Compound; Symmetry; Functional; Result
Co6ScGe4Si2; P6/mmm; r2SCAN; "interband contribution to ε2 at 3 eV 15; interband contribution to ε2 at 5 eV 15"
Ga2AgCu2Sc; P-3m1; r2SCAN; "interband contribution to ε2 at 0.5 eV 100; interband contribution to ε2 at 0.75 eV 69; interband contribution to ε2 at 1 eV 32; interband contribution to ε2 at 1.25 eV 27; interband contribution to ε2 at 1.5 eV 19; interband contribution to ε2 at 2 eV 10"
Zr3Cu4Si4; Immm; r2SCAN; "interband contribution to ε2 at 3 eV 17; interband contribution to ε2 at 5 eV 11"
Au5LaGe2; Immm; r2SCAN; "interband contribution to ε2 at 3 eV 13; interband contribution to ε2 at 5 eV 7.1"
CuMnYGe2; I-4m2; r2SCAN; "interband contribution to ε2 at 0.5 eV 16; interband contribution to ε2 at 0.75 eV 26; interband contribution to ε2 at 1 eV 28; interband contribution to ε2 at 1.25 eV 25; interband contribution to ε2 at 1.5 eV 21; interband contribution to ε2 at 2 eV 17"
PtRh2Mg3Y2La; Amm2; r2SCAN; "interband contribution to ε2 at 3 eV 12; interband contribution to ε2 at 5 eV 5.7"
V2MoB6; P6/mmm; r2SCAN; "interband contribution to ε2 at 0.5 eV 47; interband contribution to ε2 at 0.75 eV 40; interband contribution to ε2 at 1 eV 65; interband contribution to ε2 at 1.25 eV 52; interband contribution to ε2 at 1.5 eV 36; interband contribution to ε2 at 2 eV 14"
Ga2Cu2Mg7; C2/m; r2SCAN; "interband contribution to ε2 at 3 eV 6.9; interband contribution to ε2 at 5 eV 2.1"
CuHf2Ge4; Cmcm; r2SCAN; "interband contribution to ε2 at 0.5 eV 42; interband contribution to ε2 at 0.75 eV 45; interband contribution to ε2 at 1 eV 43; interband contribution to ε2 at 1.25 eV 32; interband contribution to ε2 at 1.5 eV 32; interband contribution to ε2 at 2 eV 27"
Hf4ZnIn2; Cmmm; r2SCAN; "interband contribution to ε2 at 3 eV 20; interband contribution to ε2 at 5 eV 8.8"
Fe6VSi; P4/mmm; r2SCAN; "interband contribution to ε2 at 0.5 eV 34; interband contribution to ε2 at 0.75 eV 45; interband contribution to ε2 at 1 eV 58; interband contribution to ε2 at 1.25 eV 44; interband contribution to ε2 at 1.5 eV 30; interband contribution to ε2 at 2 eV 28"
Y2Au3Ga6; P-62m; r2SCAN; "interband contribution to ε2 at 0.5 eV 50; interband contribution to ε2 at 0.75 eV 48; interband contribution to ε2 at 1 eV 39; interband contribution to ε2 at 1.25 eV 25; interband contribution to ε2 at 1.5 eV 18; interband contribution to ε2 at 2 eV 22"
ordered Hf0.5Zr1.5Cu; P4mm; r2SCAN; "interband contribution to ε2 at 3 eV 13; interband contribution to ε2 at 5 eV 10"
AlGa2Sr2; C2/m; r2SCAN; "interband contribution to ε2 at 3 eV 11; interband contribution to ε2 at 5 eV 5.2"
Co4Fe5; I4/mmm; r2SCAN; "interband contribution to ε2 at 3 eV 18; interband contribution to ε2 at 5 eV 5.0"
Ga2Pd3Mg; P4/mmm; r2SCAN; "interband contribution to ε2 at 3 eV 7.7; interband contribution to ε2 at 5 eV 6.5"